Formula, Symmetry, Case, Method, Result
monoclinic K₂VO(SO₄)₂, No. 9, -, r2SCAN+U+rVV10, shear modulus G 21 GPa; Young's modulus 54 GPa
Zr2Nb2Pd, I4/mmm, -, DFT-r2SCAN, spectral width of the indefinite-permittivity range 0.00 eV; absorptive part ε2 of the interband dielectric function averaged from 800 to 2500 nm 51
RbMgMnCl5, C2/c, -, r2SCAN+U+rVV10 shifted to the HSE06 gap, absorption threshold for vertical transitions at α = 1 μm⁻¹ 5.91 eV; theoretical absorption onset energy minus bandgap 0.19 eV; absorption threshold for vertical transitions at α = 10 μm⁻¹ 6.55 eV; direct-transition absorption coefficient α(589 nm) 0.00 per μm; ideal PCE at 0.5 μm absorber thickness (direct transitions only) 0.0 %
monoclinic Al₂GaB₂P₅, No. 8, -, DFT (LDA), average volume per atom 16 Å³ per atom
triclinic Pt₃AgAuCu₂, No. 1, -, DFT-r2SCAN, average volume per atom 15 Å³ per atom
monoclinic NaFeSe₂, No. 15, -, DFT-r2SCAN, electric field gradient (EFG) Vzz at sodium nuclei -0.64 ×10²¹ V/m²; EFG asymmetry parameter η at the Na site 0.60; magnitude of the Na quadrupole coupling constant 1.61 MHz; Na NQR frequency ν_NQR (highest line) 0.854 MHz; electric field gradient (EFG) Vzz at iron nuclei 1.64 ×10²¹ V/m²; EFG asymmetry parameter η at the Fe site 0.79
tetragonal La₂PdAl₇, No. 115, -, DFT-r2SCAN, absorption cross section per unit volume of a small sphere in water from 400 to 700 nm 14 μm²/μm³; absorption cross section per unit volume of a small sphere in water from 700 to 1350 nm 3.4 μm²/μm³
rhombohedral Ba₃SeO₆, No. 148, -, HSEsol, net spin moment 0.0 μB/atom
BaNi5Ge2, Immm, -, DFT-r2SCAN, number of 4p electrons per germanium atom in filled states 3.3; centre of gravity of the occupied Ge 4p states with respect to the Fermi energy -3.85 eV
monoclinic C₉H₄Cl₆O₄, No. 4, -, r2SCAN+rVV10, second-order elastic constant C44 9.8 GPa; second-order elastic constant C55 10.6 GPa; second-order elastic constant C66 7.5 GPa; second-order elastic constant C15 -4.9 GPa; second-order elastic constant C25 -0.3 GPa; second-order elastic constant C35 -2.8 GPa
orthorhombic MnCo₂, No. 63, "(001) surface plane, 9.7 Å film", PET-OMat-S (machine-learned potential), specific surface energy 2.4 J m⁻²
monoclinic InGeSiP, No. 9, -, r2SCAN+rVV10, bulk modulus K 76 GPa